First-principles data

K2PdC2 (space group P-3m1, trigonal), holes in the valence band by HSE06 with spin–orbit coupling -> absolute Seebeck coefficient S(T = 900 K) at doping level N = 1e+18 cm⁻³ 813 μV/K, absolute Seebeck coefficient S(T = 900 K) at doping level N = 1e+19 cm⁻³ 614 μV/K, absolute Seebeck coefficient S(T = 900 K) at doping level N = 1e+20 cm⁻³ 416 μV/K, absolute Seebeck coefficient S(T = 900 K) at doping level N = 1e+21 cm⁻³ 218 μV/K
HgSO4 (space group Pmn21), electrons by HSE06 with spin–orbit coupling -> absolute Seebeck coefficient S(T = 900 K) at doping level N = 1e+18 cm⁻³ -519 μV/K, absolute Seebeck coefficient S(T = 900 K) at doping level N = 1e+19 cm⁻³ -323 μV/K, absolute Seebeck coefficient S(T = 900 K) at doping level N = 1e+20 cm⁻³ -144 μV/K
Bi2S3 (space group R-3c), electrons by HSE06 with spin–orbit coupling -> absolute Seebeck coefficient S(T = 900 K) at doping level N = 1e+18 cm⁻³ -115 μV/K, absolute Seebeck coefficient S(T = 900 K) at doping level N = 1e+19 cm⁻³ -507 μV/K, absolute Seebeck coefficient S(T = 900 K) at doping level N = 1e+20 cm⁻³ -327 μV/K, absolute Seebeck coefficient S(T = 900 K) at doping level N = 1e+21 cm⁻³ -134 μV/K
Sb2TeS2 (space group R3m, rhombohedral), conduction electrons by HSE06 with spin–orbit coupling -> absolute Seebeck coefficient S(T = 900 K) at doping level N = 1e+18 cm⁻³ -122 μV/K, absolute Seebeck coefficient S(T = 900 K) at doping level N = 1e+19 cm⁻³ -334 μV/K, absolute Seebeck coefficient S(T = 900 K) at doping level N = 1e+20 cm⁻³ -177 μV/K
Bi4Ti3O12 (space group I4/mmm, tetragonal), conduction electrons by HSE06 with spin–orbit coupling -> absolute Seebeck coefficient S(T = 900 K) at doping level N = 1e+18 cm⁻³ -566 μV/K, absolute Seebeck coefficient S(T = 900 K) at doping level N = 1e+19 cm⁻³ -369 μV/K, absolute Seebeck coefficient S(T = 900 K) at doping level N = 1e+20 cm⁻³ -189 μV/K, absolute Seebeck coefficient S(T = 900 K) at doping level N = 1e+21 cm⁻³ -89 μV/K
Li5TaO5 (space group C2/m, monoclinic), holes in the valence band by HSE06 with spin–orbit coupling -> absolute Seebeck coefficient S(T = 900 K) at doping level N = 1e+18 cm⁻³ 860 μV/K, absolute Seebeck coefficient S(T = 900 K) at doping level N = 1e+19 cm⁻³ 661 μV/K, absolute Seebeck coefficient S(T = 900 K) at doping level N = 1e+20 cm⁻³ 463 μV/K, absolute Seebeck coefficient S(T = 900 K) at doping level N = 1e+21 cm⁻³ 267 μV/K
CsB3H8 (space group Cmcm, orthorhombic), conduction electrons by r2SCAN with spin–orbit coupling -> absolute Seebeck coefficient S(T = 900 K) at doping level N = 1e+18 cm⁻³ -768 μV/K, absolute Seebeck coefficient S(T = 900 K) at doping level N = 1e+19 cm⁻³ -570 μV/K, absolute Seebeck coefficient S(T = 900 K) at doping level N = 1e+20 cm⁻³ -375 μV/K, absolute Seebeck coefficient S(T = 900 K) at doping level N = 1e+21 cm⁻³ -195 μV/K
4H-SnSe2 (space group P63mc), holes by r2SCAN with spin–orbit coupling (remark: The undoped crystal's own electrons and holes change the coefficient by 10 μV/K or more up to 10¹⁸ per cm³ at 600 K and up to 10¹⁹ at 900 K, and the second set's often at heavier doping and lower temperature too. Those values, of which some even have their sign reversed, hang on the gap, and on giving electrons and holes the same relaxation time. r2SCAN usually makes a gap too narrow. HSE06 gives these bands a gap of 1.03 eV) -> absolute Seebeck coefficient S(T = 900 K) at doping level N = 1e+18 cm⁻³ -289 μV/K, absolute Seebeck coefficient S(T = 900 K) at doping level N = 1e+20 cm⁻³ 397 μV/K, absolute Seebeck coefficient S(T = 900 K) at doping level N = 1e+21 cm⁻³ 222 μV/K
B2 BaS, conduction electrons by HSE06 with spin–orbit coupling -> absolute Seebeck coefficient S(T = 900 K) at doping level N = 1e+18 cm⁻³ -612 μV/K, absolute Seebeck coefficient S(T = 900 K) at doping level N = 1e+19 cm⁻³ -415 μV/K, absolute Seebeck coefficient S(T = 900 K) at doping level N = 1e+20 cm⁻³ -224 μV/K, absolute Seebeck coefficient S(T = 900 K) at doping level N = 1e+21 cm⁻³ -77 μV/K
YAgW2O8 (space group C2/m, monoclinic), holes in the valence band by HSE06 with spin–orbit coupling -> absolute Seebeck coefficient S(T = 900 K) at doping level N = 1e+18 cm⁻³ 766 μV/K, absolute Seebeck coefficient S(T = 900 K) at doping level N = 1e+19 cm⁻³ 568 μV/K, absolute Seebeck coefficient S(T = 900 K) at doping level N = 1e+20 cm⁻³ 369 μV/K, absolute Seebeck coefficient S(T = 900 K) at doping level N = 1e+21 cm⁻³ 169 μV/K
LaNb3O9 (space group P21/m, monoclinic), holes in the valence band by r2SCAN with spin–orbit coupling (remark: The holes are so heavy that they may hop rather than move in bands, which the calculation assumes) -> absolute Seebeck coefficient S(T = 900 K) at doping level N = 1e+18 cm⁻³ 884 μV/K, absolute Seebeck coefficient S(T = 900 K) at doping level N = 1e+19 cm⁻³ 686 μV/K, absolute Seebeck coefficient S(T = 900 K) at doping level N = 1e+20 cm⁻³ 487 μV/K, absolute Seebeck coefficient S(T = 900 K) at doping level N = 1e+21 cm⁻³ 291 μV/K
Hg2CdTeSe2 (space group Cmc21, orthorhombic), holes in the valence band by r2SCAN with spin–orbit coupling (remark: The undoped crystal's own electrons and holes change the coefficient by 10 μV/K or more up to 10¹⁹ per cm³ at 300 K, up to 10²⁰ at 600 K and up to 10²⁰ at 900 K, and the second set's often at heavier doping and lower temperature too. Those values, of which some even have their sign reversed, hang on the gap, and on giving electrons and holes the same relaxation time. r2SCAN usually makes a gap too narrow. HSE06 gives these bands a gap of 0.29 eV) -> absolute Seebeck coefficient S(T = 900 K) at doping level N = 1e+18 cm⁻³ -76 μV/K, absolute Seebeck coefficient S(T = 900 K) at doping level N = 1e+19 cm⁻³ -32 μV/K, absolute Seebeck coefficient S(T = 900 K) at doping level N = 1e+20 cm⁻³ 196 μV/K, absolute Seebeck coefficient S(T = 900 K) at doping level N = 1e+21 cm⁻³ 104 μV/K
YNiBC (space group P4/nmm), holes by HSE06 with spin–orbit coupling -> absolute Seebeck coefficient S(T = 900 K) at doping level N = 1e+18 cm⁻³ -9 μV/K, absolute Seebeck coefficient S(T = 900 K) at doping level N = 1e+19 cm⁻³ -9 μV/K, absolute Seebeck coefficient S(T = 900 K) at doping level N = 1e+20 cm⁻³ -10 μV/K, absolute Seebeck coefficient S(T = 900 K) at doping level N = 1e+21 cm⁻³ -10 μV/K
K2PbCr2O8 (space group R-3m, rhombohedral), holes in the valence band by HSE06 with spin–orbit coupling (remark: The holes are so heavy that they may hop rather than move in bands, which the calculation assumes) -> absolute Seebeck coefficient S(T = 900 K) at doping level N = 1e+18 cm⁻³ 830 μV/K, absolute Seebeck coefficient S(T = 900 K) at doping level N = 1e+19 cm⁻³ 632 μV/K, absolute Seebeck coefficient S(T = 900 K) at doping level N = 1e+20 cm⁻³ 433 μV/K, absolute Seebeck coefficient S(T = 900 K) at doping level N = 1e+21 cm⁻³ 230 μV/K
wurtz-stannite Cu2HgSiSe4, conduction electrons by r2SCAN with spin–orbit coupling (remark: The undoped crystal's own electrons and holes change the coefficient by 10 μV/K or more up to 10¹⁸ per cm³ at 600 K and up to 10¹⁹ at 900 K, and the second set's often at heavier doping and lower temperature too. Those values hang on the gap, and on giving electrons and holes the same relaxation time. r2SCAN usually makes a gap too narrow. HSE06 gives these bands a gap of 1.01 eV) -> absolute Seebeck coefficient S(T = 900 K) at doping level N = 1e+18 cm⁻³ -154 μV/K, absolute Seebeck coefficient S(T = 900 K) at doping level N = 1e+19 cm⁻³ -159 μV/K, absolute Seebeck coefficient S(T = 900 K) at doping level N = 1e+20 cm⁻³ -98 μV/K
Ca3WO6 (space group P21/c), electrons by r2SCAN with spin–orbit coupling -> absolute Seebeck coefficient S(T = 900 K) at doping level N = 1e+18 cm⁻³ -763 μV/K, absolute Seebeck coefficient S(T = 900 K) at doping level N = 1e+19 cm⁻³ -564 μV/K, absolute Seebeck coefficient S(T = 900 K) at doping level N = 1e+20 cm⁻³ -368 μV/K, absolute Seebeck coefficient S(T = 900 K) at doping level N = 1e+21 cm⁻³ -184 μV/K